Computed values

| Formula | Symmetry | Functional | Result |
|---|---|---|---|
| RhSbS | P2_13, #198 | MACE-MPA-0 (machine-learned potential) | unit-cell volume (12 atoms) 226.2 Å³ |
| Nb4P4SeS3 | C2 | SevenNet-0 (machine-learned potential) | conventional cell volume 413.0 Å³; number of formula units Z 2; volume per atom 17.21 Å³ |
| K2Cs2OI2 | I4/mmm, #139 | r²SCAN | unit cell volume (14 atoms) 567.9 Å³ |
| TiBe12 | I4/mmm | r²SCAN | volume of the conventional unit cell 222.6 Å³; number of formula units Z 2; volume per atom 8.560 Å³ |
| AlLaN2 | Pna2_1, #33 | r²SCAN | conventional cell volume 240.5 Å³; number of formula units Z 4 |
| SnHfPb2O6 | Pmm2, #25 | GGA-PBE | volume of the conventional unit cell (10 atoms) 143.9 Å³ |
| La2Al3Pb | Pmm2 | GGA-PBEsol | unit cell volume (Z = 1) 154.1 Å³; volume per atom 25.68 Å³ |
| Cr2O5P | C2/c, #15 | r²SCAN+U | unit cell volume 358.1 Å³; number of atoms in the cell 32 |
| V2GeSi3 | Amm2 | MS-PBEl | unit cell volume (12 atoms) 157.4 Å³ |
| Al3CoW2 | R-3m, #166 | SevenNet-l3i5 (machine-learned potential) | conventional cell volume (hexagonal axes) 248.3 Å³; number of formula units Z 3; volume per atom 13.79 Å³ |
| Ba2UO2(PO4)2 | C2/m | r²SCAN | volume of the unit cell (30 atoms) 470.4 Å³ |
| Ta2HgS6 | C2/m, #12 | r²SCAN | conventional cell volume (18 atoms) 368.1 Å³ |
| VMnKF6 | P312, #149 | SevenNet-0 (machine-learned potential) | unit-cell volume (9 atoms) 153.6 Å³; volume per atom 17.06 Å³ |
| La8SiTe4S3 | R-3m, #166 | r²SCAN+rVV10 | volume of the conventional unit cell (hexagonal axes, 48 atoms) 1442 Å³ |
| La4H11F | Cm | HSE | unit-cell volume 394.1 Å³; number of formula units Z 2 |
| Zr2BeAs2 | P-6m2 | GGA-PBE | cell volume V (5 atoms) 86.30 Å³; volume per atom 17.26 Å³ |
| Al2ScYN4 | Cm, #8 | MACE-MPA-0 (machine-learned potential) | unit-cell volume (16 atoms) 181.8 Å³ |
| CaGeTe2 | P4/mmm, #123 | LDA | conventional cell volume (Z = 1) 112.1 Å³ |
| rock-salt tantalum monocarbide | Fm-3m, #225 | rMS-RPBEl | cell volume V 88.79 Å³; number of formula units Z 4 |
| NaCd4As3 | R-3m | r²SCAN | unit cell volume (hexagonal axes) 589.4 Å³; number of atoms in the cell 24 |
| SnNi2S4 | Fd-3m, #227 | HSE | unit cell volume (56 atoms) 1007 Å³ |
| Sn3HfS8 | I-42m, #121 | GGA-PBEsol | volume of the conventional unit cell 507.3 Å³; number of atoms in the cell 24 |
| Sr7Mn2O10 | R-3m | r²SCAN | conventional cell volume (hexagonal axes, 57 atoms) 897.2 Å³ |
| AlGaSc2N4 | Cm, #8 | SevenNet-l3i5 (machine-learned potential) | cell volume (16 atoms) 167.8 Å³; volume per atom 10.49 Å³ |
| Ag2TaHf5 | P-4m2, #115 | r²SCAN | cell volume V (8 atoms) 159.4 Å³ |
| Ta | Im-3m | GGA-PBE | volume of the unit cell 36.56 Å³; number of atoms in the cell 2 |
| Pb3Si | R3m, #160 | GGA-PBE | conventional cell volume (hexagonal axes) 446.5 Å³; number of atoms in the cell 12; volume per atom 37.21 Å³ |
| NbHfCN | P4/mmm | AM05 | volume of the conventional unit cell (4 atoms) 44.60 Å³ |
| V3CoO7 | R-3, #148 | PBE+U | cell volume (hexagonal axes, Z = 6) 786.1 Å³ |
| ordered GaSb0.5P0.5 | Pmc2_1, #26 | GAM | unit cell volume 205.9 Å³; number of atoms in the cell 8 |
| Ga2In2PSbAs2 | C2, #5 | GGA-PBEsol | unit cell volume (16 atoms) 417.2 Å³ |
| Ti2W2S5Se3 | P3m1, #156 | r²SCAN+rVV10 | unit cell volume 236.5 Å³; number of formula units Z 1 |